{"formula": "BaInO6I", "sg": "P312", "xc": "B3LYP", "volume [Å³/atom]": 17}
{"formula": "GdGa3O6", "sg": "R3", "case": "+2.4% uniaxial strain along [0001], other dimensions held", "xc": "HSE06", "magnetic moment [μB/atom]": 0.7}
{"formula": "Au7ZnIn2Sb2", "sg": "I4/mmm", "xc": "r2SCAN", "width of the hyperbolic region [eV]": 0.00, "mean imaginary dielectric constant ε₂ due to interband transitions at wavelengths of 800 to 2500 nm": 55}
{"formula": "SrCa2As2", "sg": "P-3m1", "case": "elements: metals", "xc": "r2SCAN", "minimum site-exchange energy of two unlike atoms [eV]": 0.58}
{"formula": "W3Ru", "sg": "Pm-3n", "xc": "r2SCAN", "volume [Å³/atom]": 16}
{"formula": "BaIrIn3", "sg": "Pm-3m", "xc": "r2SCAN", "modulus of elasticity in shear [GPa]": 30.9, "Young modulus [GPa]": 80.7, "Poisson's ratio σ": 0.31, "crystallographic density D_x [g cm⁻³]": 7.98, "bulk modulus −V(∂P/∂V) [GPa]": 70.0, "universal anisotropic index": 3.6}
{"formula": "PrRh2P2", "sg": "P4/nmm", "case": "(101) surface, ending in P over Rh", "xc": "r2SCAN", "azimuthally averaged tensile surface stress [N/m]": 1.0}
{"formula": "C22H38F6MnN8O4P", "sg": "P-1", "xc": "r²SCAN+rVV10", "magnetic moment at the Mn site [μ_B]": 3.26}
{"formula": "ReSeTe", "sg": "P3m1", "xc": "HSE06", "density of states N(E) averaged over approximately E_F ± 0.2 eV [states/eV per atom]": 0.611, "average Fermi velocity [10⁵ m/s]": 4.265}
{"formula": "Ni6Pt12Cu", "sg": "R-3", "xc": "r2SCAN", "magnetic moment at the Ni site [μ_B]": 1.00}
{"formula": "Ba3In2WO9", "sg": "Immm", "xc": "r2SCAN", "modulus of elasticity in shear [GPa]": 77.0, "Young modulus [GPa]": 196, "Poisson's ratio σ": 0.27, "crystallographic density D_x [g cm⁻³]": 7.42, "bulk modulus −V(∂P/∂V) [GPa]": 142, "universal anisotropic index": 0.00}
{"formula": "MgTa2O6", "sg": "Pbcn", "xc": "r2SCAN", "cohesive energy per atom with spin-orbit coupling (SOC) [eV per atom]": 6.89}
{"formula": "AlSbO4", "sg": "P-421m", "case": "gap: G0W0, wavelength: 589, thickness: 500", "xc": "r²SCAN with independent particles and G0W0's gap, at long wavelengths", "independent-particle refractive index in the long-wavelength limit": 1.83, "Δn(ω→0) in the IPA": 0.076}
{"formula": "PtSeTe", "sg": "P63mc", "xc": "r2SCAN", "density of states N(E) averaged over approximately E_F ± 0.2 eV [states/eV per atom]": 0.548}
{"formula": "C14H14Cl2CuN2O2", "sg": "P-1", "xc": "HSE06", "highest Cu on-site moment magnitude within atom-centered spheres [μ_B]": 0.69}
{"formula": "K2Al2IBr5", "sg": "P1", "case": "on the lattice of K2In2IBr5", "xc": "M05-2X", "calculated lowest direct bandgap [eV]": 4.775}